double perovskite LiLa₂MoO₆
functional: r²SCAN+U
net magnetic moment: 1.0 μB per formula unit